Computed values

r²SCAN gives TaW3 (Cmmm) a cell volume (8 atoms) of 130.6 Å³.
r²SCAN gives H2K2MnN2 (#72) a unit cell volume (28 atoms) of 404.3 Å³ and a volume per atom of 14.44 Å³.
r2SCAN+rVV10 predicts that ClHPa (#166) has a conventional cell volume (hexagonal axes) of 317.0 Å³, a number of formula units Z of 6 and a volume per atom of 17.61 Å³.
PBEsol predicts that KNbO6SrZr (#131) has a unit cell volume of 268.2 Å³ and a number of formula units Z of 2.
r²SCAN predicts that B3Ba3BiO9 (#148) has a unit-cell volume (hexagonal axes) of 1409 Å³ and a number of atoms in the cell of 96.
SevenNet-l3i5 (machine-learned potential) gives PtSb2Zr6 (#189) a volume of the unit cell (9 atoms) of 200.4 Å³.
PET-OMat-S (machine-learned potential) gives Hf3Zr3P2As2 (Cm) (remark: doubtful: it relaxed to a cell whose proportions differ from the given one's by over 8%) a volume of the conventional unit cell (20 atoms) of 399.1 Å³.
r²SCAN predicts that Cs2Mo3O9(TeO3) (P63) has a unit cell volume of 587.2 Å³ and a number of formula units Z of 2.
LDA gives CoGe2Mn2Ni (#187) a unit cell volume of 68.96 Å³ and a number of formula units Z of 1.
PET-OMat-S (machine-learned potential) predicts that Co3IrSi8 (#12) has a unit-cell volume of 326.8 Å³ and a number of atoms in the cell of 24.
PBE gives CGeSi2 (#31) a cell volume (Z = 2) of 121.7 Å³.
PBEsol predicts that Ca8H8SeTe3 (#12) has a unit-cell volume (40 atoms) of 710.9 Å³.
r²SCAN predicts that C2CuK2O6 (#43) has a unit cell volume of 1231 Å³ and a number of formula units Z of 8.
PBE predicts that vacancy-ordered double perovskite Cl6Cs2Sn (#225) has a conventional cell volume (36 atoms) of 1256 Å³.
PBEsol predicts that spinel N4Sn3 has a conventional cell volume (56 atoms) of 739.2 Å³.
r2SCAN-L gives PtCuPTe2 (Cmc21) a cell volume V (Z = 4) of 438.6 Å³.